Calculated properties

Mn12Ge2SnSi (Fm-3) by HISS -> net magnetic moment μ 3.0 Bohr magnetons per atom
NiCuC (P-3m1) by DFT-r2SCAN (remark: the magnetic order is undecided) -> net magnetic moment μ 0.2 Bohr magnetons per atom
bismuth oxide (Bi2O3) (Pnma) by r²SCAN+rVV10 -> net magnetic moment μ 0.0 Bohr magnetons per atom
Mn2UNpO8 (Cmmm) by r²SCAN+U -> net magnetic moment μ 0.9 Bohr magnetons per atom
MnCuCo4Sn2 (P4/mmm), +1.5% (001) biaxial strain, out-of-plane dimension fixed by DFT (LDA) -> net magnetic moment μ 0.6 Bohr magnetons per atom
NiCrTe2 (P21/c) by r²SCAN+rVV10 -> net magnetic moment μ 0.0 Bohr magnetons per atom
beryllium fluoride (BeF2) (P-1) by r²SCAN+rVV10 -> net magnetic moment μ 0.0 Bohr magnetons per atom
Ce3Ru2Au2Si4 (Immm) by DFT-r2SCAN -> net magnetic moment μ 0.0 Bohr magnetons per atom
Ti6MoCo5 (Cmmm) by DFT-r2SCAN -> net magnetic moment μ 0.3 Bohr magnetons per atom
Ni19Ge12 (C2) by DFT-r2SCAN -> net magnetic moment μ 0.0 Bohr magnetons per atom
Sc2InS (P63/mmc) by r²SCAN+rVV10 -> net magnetic moment μ 0.0 Bohr magnetons per atom
FePd3 (P4/mmm) by DFT-r2SCAN -> net magnetic moment μ 0.0 Bohr magnetons per atom [measured: FePd3 (Cu3Au type, Pm-3m): saturation moment per atom 1.06 μB (300 K)]
Ca2CuFeO3S (P4/nmm) by DFT-r2SCAN -> net magnetic moment μ 0.0 Bohr magnetons per atom
Ti3ZnN (Pm-3m) by DFT-r2SCAN -> net magnetic moment μ 0.0 Bohr magnetons per atom
La2ZnNiS5 (Cmc21) by r²SCAN+rVV10 -> net magnetic moment μ 0.0 Bohr magnetons per atom
CaCuGe2O6 (P21/c) by DFT-r2SCAN -> net magnetic moment μ 0.0 Bohr magnetons per atom
ScFeRu2C (P4/mmm) by DFT-r2SCAN -> net magnetic moment μ 0.0 Bohr magnetons per atom
NiNb3S6 (P6322) by DFT-r2SCAN -> net magnetic moment μ 0.0 Bohr magnetons per atom
HfW2O8 (Pma2) by DFT-r2SCAN -> net magnetic moment μ 0.0 Bohr magnetons per atom
MnGeAs2 (I-42d) by MS2 (remark: in its own antiferromagnetic order) -> net magnetic moment μ 0.0 Bohr magnetons per atom
MnCo2Mg3 (P4/mmm) by DFT-HSE06 -> net magnetic moment μ 1.3 Bohr magnetons per atom
Hf3C2O (C2/m) by DFT-r2SCAN -> net magnetic moment μ 0.0 Bohr magnetons per atom
Nb9O21(AsO4) (I-4) by DFT-r2SCAN -> net magnetic moment μ 0.0 Bohr magnetons per atom
Co3Ga (I4/mmm) by DFT-HSE06 -> net magnetic moment μ 1.4 Bohr magnetons per atom
CrSb2Se6 (R3) by r²SCAN+rVV10 -> net magnetic moment μ 0.2 Bohr magnetons per atom
CaSbS2F (Pca21) by r²SCAN+rVV10 -> net magnetic moment μ 0.0 Bohr magnetons per atom
OsAlO4 (P21/c) by DFT-HSE06 -> net magnetic moment μ 0.2 Bohr magnetons per atom
Ag2MgSiS4 (I-4) by r²SCANh -> net magnetic moment μ 0.0 Bohr magnetons per atom
SrBi2O6 (P-31m) by DFT-r2SCAN -> net magnetic moment μ 0.0 Bohr magnetons per atom
MgFeTi4O10 (Amm2) by r²SCAN+U -> net magnetic moment μ 0.0 Bohr magnetons per atom
Fr8I3Br4 (C2/m) by r²SCAN+rVV10 -> net magnetic moment μ 0.1 Bohr magnetons per atom
Tl2ReO2F4 (C2/m) by r²SCAN+rVV10 -> net magnetic moment μ 0.0 Bohr magnetons per atom